Q: What does MS0 give for In4Ir (Im-3m)?
A: The unit cell volume (Z = 2) is 238.8 Å³ and the volume per atom is 23.88 Å³.

Task: estimate the MACE-MPA-0 (machine-learned potential) result for NiCo3B4 (Cm).
Answer: unit cell volume (Z = 2) 126.1 Å³ and volume per atom 7.883 Å³

Q: What does r2SCAN+U give for MgMo2O10P2 (P-1)?
A: The unit cell volume (Z = 1) is 179.6 Å³.

Task: estimate the r2SCAN meta-GGA result for AlCuTe2 (Pmc2_1).
Answer: unit cell volume (8 atoms) 219.1 Å³

Task: estimate the SCAN+rVV10 result for TiCaCl6 (R-3).
Answer: unit cell volume (hexagonal axes) 585.6 Å³, number of formula units Z 3 and volume per atom 24.40 Å³

Q: What does PET-OMat-S (machine-learned potential) give for Pt3Nb (P6_3/mmc)?
A: The unit cell volume (8 atoms) is 127.6 Å³.

Q: What does r2SCAN meta-GGA give for face-centered cubic Pt?
A: The unit cell volume (4 atoms) is 61.17 Å³.

Q: What does HSE06 hybrid DFT give for KSnO5As (Pna2_1)?
A: The unit cell volume (Z = 8) is 999.7 Å³.